Calculated properties

Compound; Symmetry; Theory; Reflection dip wavelength λ_dip [nm]; Reflectance at the local minimum of the reflection spectrum [%]
Mg4PtSn3; #123; r²SCAN; 410; 58
Cr2Ge2Th; #139; r²SCAN; 490; 45
YZrGe; P4/nmm; r²SCAN; 720; 41
Ba3Bi2O9Th; #164; r²SCAN; 630; 8
LaIrGe2; Immm; r²SCAN; 580; 41
Al3Ca3Ge2Pd; #189; r²SCAN; 670; 43
AlCInSc2; #123; r²SCAN; 400; 49
InSi2Sr2; #127; r²SCAN; 440; 43
GaSi5Sr4Zn2; #187; r²SCAN; 560; 33
Ca2NiGe; R3m; r2SCAN+rVV10; 510; 35
SrCuAgSn2; I-4m2; r²SCAN; 700; 35
EuRu2P2; I4/mmm; r²SCAN; 520; 41
C3Nb2Si3V4; #15; r²SCAN; 430; 42
LaTiN2; Pmmn; r²SCAN; 510; 15
AlW3; #63; r²SCAN; 420; 52
Cu5Mg3; #123; r²SCAN; 540; 60
LaMgIr4; F-43m; r²SCAN; 530; 62
SrZn2InAl; I4mm; r²SCAN; 720; 50
Sr2Pd4Sb3As; P-4m2; r²SCAN; 430; 22
Au3PtSc4; #47; r²SCAN; 470; 22
Hf2ScZr3; #189; r²SCAN; 720; 53
MgPt3Sn4Sr2; #115; r²SCAN; 440; 32
TiCu4ZnGa2; P4/mmm; r²SCAN; 390; 52
AsBa4ClI2; #10; r2SCAN+rVV10; 670; 3